First-principles data

crystal; symmetry; functional; remark; result
FeO6SbSn; P42nm, tetragonal; r2SCAN+U and HSE06; signs depend on the cell's orientation; "piezoelectric charge constant (d15) -0.3 pC/N; piezoelectric charge constant (d31) 0.0 pC/N; piezoelectric charge constant (d33) 0.0 pC/N"
CuNi2O6Te; P1, triclinic; r2SCAN+U and HSE06; signs depend on the cell's orientation; "piezoelectric charge constant (d31) -1.1 pC/N; piezoelectric charge constant (d32) 1.5 pC/N; piezoelectric charge constant (d33) 0.2 pC/N; piezoelectric charge constant (d34) -11.8 pC/N; piezoelectric charge constant (d35) 1.3 pC/N; piezoelectric charge constant (d36) -1.4 pC/N"
In2Te5(I); Cc; r2SCAN+rVV10 and r2SCAN; signs depend on the cell's orientation; "piezoelectric charge constant (d11) 59.3 pC/N; piezoelectric charge constant (d12) -15.0 pC/N; piezoelectric charge constant (d13) -19.6 pC/N; piezoelectric charge constant (d15) -122 pC/N; piezoelectric charge constant (d24) -7.0 pC/N; piezoelectric charge constant (d26) -4.1 pC/N"
barium vanadium trisulfide; Cc, monoclinic; r2SCAN and HSE06; signs depend on the cell's orientation; "piezoelectric charge constant (d11) -11.8 pC/N; piezoelectric charge constant (d12) 3.6 pC/N; piezoelectric charge constant (d13) -0.5 pC/N; piezoelectric charge constant (d15) 18.3 pC/N; piezoelectric charge constant (d24) -7.3 pC/N; piezoelectric charge constant (d26) 0.1 pC/N"
Cd4MgSe5; R3m, rhombohedral; r2SCAN+rVV10 and r2SCAN; signs depend on the cell's orientation; "piezoelectric charge constant (d15) 4.8 pC/N; piezoelectric charge constant (d22) 4.4 pC/N; piezoelectric charge constant (d31) 3.0 pC/N; piezoelectric charge constant (d33) -6.0 pC/N"
AlGaO3; Pna21, orthorhombic; r2SCAN; signs depend on the cell's orientation; "piezoelectric charge constant (d15) -6.3 pC/N; piezoelectric charge constant (d24) -2.9 pC/N; piezoelectric charge constant (d31) -0.1 pC/N; piezoelectric charge constant (d32) 1.7 pC/N; piezoelectric charge constant (d33) -2.5 pC/N"
MnO6Sn2Zn; R3, rhombohedral; r2SCAN+U and HSE06; signs depend on the cell's orientation; "piezoelectric charge constant (d11) -0.1 pC/N; piezoelectric charge constant (d14) 2.2 pC/N; piezoelectric charge constant (d15) 5.3 pC/N; piezoelectric charge constant (d22) 0.8 pC/N; piezoelectric charge constant (d31) 0.4 pC/N; piezoelectric charge constant (d33) 2.3 pC/N"